Calculations on Mn3CoPdNi (P4mm, #99) with DFT (PBE) yield a cell volume (6 atoms) of 79.05 Å³ and a volume per atom of 13.18 Å³. Calculations on Sc8N5 (R-3m, #166) with r2SCAN meta-GGA yield a cell volume V (hexagonal axes, 39 atoms) of 561.2 Å³. Calculations on TiPtCu4 (F-43m, #216) with DFT (PBEsol) yield a conventional cell volume of 299.7 Å³ and a number of formula units Z of 4. With PET-OMat-S (machine-learned potential), we obtain for TiTa5Ni2 (P-4m2, #115) a cell volume V of 129.7 Å³ and a number of atoms in the cell of 8.